tetragonal LaCeO<sub>2</sub>Br<sub>2</sub> (space group P4mm, tetragonal) by r2SCAN+rVV10 → electrons per atom (filled shells, Ce 4f) 1.2, band centre from the valence band top (filled shells, Ce 4f) -0.49 eV, electrons per atom (filled shells, O 2p) 4.7, band centre from the valence band top (filled shells, O 2p) -4.49 eV, electrons per atom (filled shells, Br 4p) 5.4, band centre from the valence band top (filled shells, Br 4p) -4.48 eV